Calculated properties

- Sc<sub>3</sub>CBi (space group Pm-3m): r2SCAN number of 6p electrons per bismuth atom in filled states 3.9, centre of gravity of the occupied Bi 6p states with respect to the Fermi energy -3.91 eV
- WP4O12 (space group C2/c): r2SCAN+U number of 5d electrons per tungsten atom in filled states 3.5, occupied W 5d band centre relative to the VBM -3.81 eV, number of 3p electrons per phosphorus atom in filled states 1.1, occupied P 3p band centre relative to the VBM -7.02 eV, number of 2p electrons per oxygen atom in filled states 4.9, occupied O 2p band centre relative to the VBM -4.47 eV
- Ca<sub>3</sub>Zn<sub>2</sub>In (space group Cmmm): r2SCAN number of 3d electrons per zinc atom in filled states 10, centre of gravity of the occupied Zn 3d states with respect to the Fermi energy -7.19 eV, number of 5s electrons per indium atom in filled states 1.6, centre of gravity of the occupied In 5s states with respect to the Fermi energy -5.26 eV, number of 5p electrons per indium atom in filled states 3.3, centre of gravity of the occupied In 5p states with respect to the Fermi energy -1.44 eV
- SrPtZn11 (space group C2/m): r2SCAN number of 5d electrons per platinum atom in filled states 9.4, centre of gravity of the occupied Pt 5d states with respect to the Fermi energy -3.71 eV, number of 3d electrons per zinc atom in filled states 10, centre of gravity of the occupied Zn 3d states with respect to the Fermi energy -7.65 eV
- HoNiC<sub>2</sub> (space group Amm2): r2SCAN number of 5d electrons per holmium atom in filled states 2.0, centre of gravity of the occupied Ho 5d states with respect to the Fermi energy -4.27 eV, number of 3d electrons per nickel atom in filled states 8.7, centre of gravity of the occupied Ni 3d states with respect to the Fermi energy -2.96 eV, number of 2p electrons per carbon atom in filled states 3.3, centre of gravity of the occupied C 2p states with respect to the Fermi energy -5.73 eV
- SrBiInCl<sub>6</sub> (space group P-31c): r2SCAN+rVV10 number of 6s electrons per bismuth atom in filled states 2.0, occupied Bi 6s band centre relative to the VBM -9.85 eV, number of 6p electrons per bismuth atom in filled states 1.8, number of 5s electrons per indium atom in filled states 1.9, occupied In 5s band centre relative to the VBM -1.84 eV, number of 5p electrons per indium atom in filled states 0.7
- CoZrBr<sub>6</sub> (space group C2/c): r2SCAN+U+rVV10 number of 3d electrons per cobalt atom in filled states 7.3, occupied Co 3d band centre relative to the VBM -3.23 eV, number of 4d electrons per zirconium atom in filled states 2.5, number of 4p electrons per bromine atom in filled states 5.4, occupied Br 4p band centre relative to the VBM -1.66 eV
- LaHoS3 (space group P21/m): r2SCAN number of 5d electrons per lanthanum atom in filled states 1.7, number of 4f electrons per lanthanum atom in filled states 0.2, occupied La 4f band centre relative to the VBM -1.71 eV, number of 5d electrons per holmium atom in filled states 1.8, number of 3p electrons per sulfur atom in filled states 4.7, occupied S 3p band centre relative to the VBM -2.14 eV
- AgAuNb2Se4 (space group P-3m1): r2SCAN number of 4p electrons per selenium atom in filled states 4.4, centre of gravity of the occupied Se 4p states with respect to the Fermi energy -4.06 eV
- Zr2NiAl5 (space group Pbam): r2SCAN number of 4d electrons per zirconium atom in filled states 3.5, centre of gravity of the occupied Zr 4d states with respect to the Fermi energy -2.31 eV, number of 3d electrons per nickel atom in filled states 8.9, centre of gravity of the occupied Ni 3d states with respect to the Fermi energy -1.64 eV, number of 3p electrons per aluminum atom in filled states 2.1, centre of gravity of the occupied Al 3p states with respect to the Fermi energy -3.36 eV
- Ba<sub>2</sub>Au<sub>3</sub>ZnBi<sub>4</sub> (space group P-4m2): r2SCAN+rVV10 number of 6s electrons per bismuth atom in filled states 1.9, centre of gravity of the occupied Bi 6s states with respect to the Fermi energy -11.23 eV, number of 6p electrons per bismuth atom in filled states 3.9, centre of gravity of the occupied Bi 6p states with respect to the Fermi energy -3.07 eV
- Ag3As (space group I4/mmm): r2SCAN number of 4d electrons per silver atom in filled states 9.9, centre of gravity of the occupied Ag 4d states with respect to the Fermi energy -4.96 eV, number of 4s electrons per arsenic atom in filled states 1.9, centre of gravity of the occupied As 4s states with respect to the Fermi energy -10.95 eV, number of 4p electrons per arsenic atom in filled states 4.0, centre of gravity of the occupied As 4p states with respect to the Fermi energy -3.50 eV
- Tl2PdI2Br4 (space group C2/m): r2SCAN+rVV10 number of 6s electrons per thallium atom in filled states 2.0, occupied Tl 6s band centre relative to the VBM -3.74 eV, number of 6p electrons per thallium atom in filled states 0.8, number of 4d electrons per palladium atom in filled states 8.7, occupied Pd 4d band centre relative to the VBM -3.58 eV, number of 5p electrons per iodine atom in filled states 5.1
- CaLaYAg (space group P4mm): r2SCAN number of 4d electrons per silver atom in filled states 9.8, centre of gravity of the occupied Ag 4d states with respect to the Fermi energy -5.12 eV
- monazite-type SrSeO<sub>4</sub>: r2SCAN number of 4p electrons per selenium atom in filled states 1.4, occupied Se 4p band centre relative to the VBM -5.02 eV, number of 2p electrons per oxygen atom in filled states 4.9, occupied O 2p band centre relative to the VBM -1.91 eV
- PbHgPaBr<sub>6</sub> (space group P-31c): r2SCAN+rVV10 number of 6s electrons per lead atom in filled states 2.0, occupied Pb 6s band centre relative to the VBM -8.11 eV, number of 6p electrons per lead atom in filled states 1.3, number of 5d electrons per mercury atom in filled states 10, occupied Hg 5d band centre relative to the VBM -4.85 eV, number of 6d electrons per protactinium atom in filled states 2.2
- Y<sub>6</sub>InSi<sub>2</sub>Te<sub>3</sub> (space group C2/m): r2SCAN+rVV10 number of 4d electrons per yttrium atom in filled states 2.0, centre of gravity of the occupied Y 4d states with respect to the Fermi energy -2.29 eV, number of 5s electrons per indium atom in filled states 1.3, centre of gravity of the occupied In 5s states with respect to the Fermi energy -5.31 eV, number of 5p electrons per indium atom in filled states 2.4, centre of gravity of the occupied In 5p states with respect to the Fermi energy -1.00 eV
- Cr(SO<sub>4</sub>)<sub>2</sub>Br (space group C2/m): r2SCAN+U+rVV10 number of 3d electrons per chromium atom in filled states 4.0, centre of gravity of the occupied Cr 3d states with respect to the Fermi energy -2.86 eV, number of 3p electrons per sulfur atom in filled states 1.2, centre of gravity of the occupied S 3p states with respect to the Fermi energy -6.79 eV, number of 4p electrons per bromine atom in filled states 4.7, centre of gravity of the occupied Br 4p states with respect to the Fermi energy -1.13 eV
- La<sub>2</sub>ScPd<sub>3</sub>Ga<sub>4</sub> (space group P-4m2): r2SCAN number of 5d electrons per lanthanum atom in filled states 2.0, centre of gravity of the occupied La 5d states with respect to the Fermi energy -2.14 eV, number of 4f electrons per lanthanum atom in filled states 0.1, centre of gravity of the occupied La 4f states with respect to the Fermi energy -1.53 eV, number of 3d electrons per scandium atom in filled states 1.7, centre of gravity of the occupied Sc 3d states with respect to the Fermi energy -1.49 eV
- Zr<sub>3</sub>InCN (space group P-3m1): r2SCAN number of 4d electrons per zirconium atom in filled states 2.7, centre of gravity of the occupied Zr 4d states with respect to the Fermi energy -2.92 eV, number of 5s electrons per indium atom in filled states 1.2, centre of gravity of the occupied In 5s states with respect to the Fermi energy -5.40 eV, number of 5p electrons per indium atom in filled states 2.2, centre of gravity of the occupied In 5p states with respect to the Fermi energy -2.42 eV
- CaIrO3-type Al2O3 (space group Cmcm): r2SCAN number of 3p electrons per aluminum atom in filled states 0.7, occupied Al 3p band centre relative to the VBM -4.87 eV, number of 2p electrons per oxygen atom in filled states 5.2, occupied O 2p band centre relative to the VBM -3.43 eV
- Sr<sub>3</sub>Zn<sub>2</sub>In<sub>9</sub> (space group Immm): r2SCAN number of 3d electrons per zinc atom in filled states 10, centre of gravity of the occupied Zn 3d states with respect to the Fermi energy -7.60 eV, number of 5s electrons per indium atom in filled states 1.2, centre of gravity of the occupied In 5s states with respect to the Fermi energy -5.71 eV, number of 5p electrons per indium atom in filled states 2.4, centre of gravity of the occupied In 5p states with respect to the Fermi energy -2.85 eV
- Li<sub>3</sub>MnNp<sub>3</sub>Se<sub>8</sub> (space group R-3m): r2SCAN number of 3d electrons per manganese atom in filled states 5.3, centre of gravity of the occupied Mn 3d states with respect to the Fermi energy -3.35 eV, number of 6d electrons per neptunium atom in filled states 2.1, number of 5f electrons per neptunium atom in filled states 4.1, centre of gravity of the occupied Np 5f states with respect to the Fermi energy -0.89 eV, number of 4p electrons per selenium atom in filled states 4.7
- Ba<sub>2</sub>AgSb<sub>2</sub> (space group C2/m): r2SCAN+rVV10 number of 5p electrons per antimony atom in filled states 4.5, centre of gravity of the occupied Sb 5p states with respect to the Fermi energy -2.23 eV
- La<sub>2</sub>FeIr<sub>3</sub>As<sub>4</sub> (space group P-4m2): r2SCAN number of 5d electrons per iridium atom in filled states 8.0, centre of gravity of the occupied Ir 5d states with respect to the Fermi energy -3.10 eV, number of 4s electrons per arsenic atom in filled states 1.5, centre of gravity of the occupied As 4s states with respect to the Fermi energy -12.09 eV, number of 4p electrons per arsenic atom in filled states 3.5, centre of gravity of the occupied As 4p states with respect to the Fermi energy -4.53 eV
- beta-CsSb: r2SCAN+rVV10 number of 5p electrons per cesium atom in filled states 6.0, occupied Cs 5p band centre relative to the VBM -9.77 eV, number of 5s electrons per antimony atom in filled states 1.7, occupied Sb 5s band centre relative to the VBM -8.73 eV, number of 5p electrons per antimony atom in filled states 3.9, occupied Sb 5p band centre relative to the VBM -1.85 eV
- Tl<sub>3</sub>Ca<sub>2</sub>PaSe<sub>6</sub> (space group C2/m): r2SCAN+rVV10 number of 6s electrons per thallium atom in filled states 1.9, occupied Tl 6s band centre relative to the VBM -4.30 eV, number of 6p electrons per thallium atom in filled states 1.0, number of 6d electrons per protactinium atom in filled states 2.8, number of 5f electrons per protactinium atom in filled states 1.7, occupied Pa 5f band centre relative to the VBM -1.24 eV
- SrAu2InGa (space group P4/nmm): r2SCAN number of 5d electrons per gold atom in filled states 9.6, centre of gravity of the occupied Au 5d states with respect to the Fermi energy -4.93 eV, number of 5s electrons per indium atom in filled states 1.5, centre of gravity of the occupied In 5s states with respect to the Fermi energy -5.61 eV, number of 5p electrons per indium atom in filled states 2.5, centre of gravity of the occupied In 5p states with respect to the Fermi energy -2.73 eV
- Ir<sub>2</sub>CuZn (space group C2/m): r2SCAN number of 5d electrons per iridium atom in filled states 8.1, centre of gravity of the occupied Ir 5d states with respect to the Fermi energy -3.04 eV, number of 3d electrons per copper atom in filled states 9.7, centre of gravity of the occupied Cu 3d states with respect to the Fermi energy -2.85 eV, number of 3d electrons per zinc atom in filled states 10, centre of gravity of the occupied Zn 3d states with respect to the Fermi energy -7.39 eV
- CuMnFe<sub>4</sub>O<sub>8</sub> (space group F-43m): r2SCAN+U number of 3d electrons per copper atom in filled states 9.3, number of 3d electrons per manganese atom in filled states 5.2, number of 3d electrons per iron atom in filled states 5.7
- Ba<sub>2</sub>Ca(PO<sub>4</sub>)<sub>2</sub> (space group C2/m): r2SCAN number of 5p electrons per barium atom in filled states 5.9, occupied Ba 5p band centre relative to the VBM -10.10 eV, number of 3p electrons per phosphorus atom in filled states 1.0, occupied P 3p band centre relative to the VBM -4.48 eV, number of 2p electrons per oxygen atom in filled states 5.2, occupied O 2p band centre relative to the VBM -2.20 eV
- Eu<sub>5</sub>In<sub>2</sub>Sb<sub>6</sub> (space group Pbam): r2SCAN+rVV10 number of 5s electrons per antimony atom in filled states 1.5, centre of gravity of the occupied Sb 5s states with respect to the Fermi energy -9.43 eV, number of 5p electrons per antimony atom in filled states 3.6, centre of gravity of the occupied Sb 5p states with respect to the Fermi energy -2.49 eV